crystal	symmetry	theory	K (self-consistent r2SCAN+SOC) [MJ/m³]	magnetocrystalline anisotropy energy per magnetic site in r2SCAN with self-consistent spin-orbit coupling [meV]
lanthanum manganese nitride La3Mn2N6	I4/mmm	r2SCAN with spin-orbit coupling, self-consistent	0.45	0.210
tantalum iron carbide TaFeC	P4/mmm	r2SCAN with spin-orbit coupling, self-consistent	3.71	0.843
tungsten manganese silicide W2Mn3Si	P6_3/mmc	r2SCAN with spin-orbit coupling, self-consistent	6.03	0.9539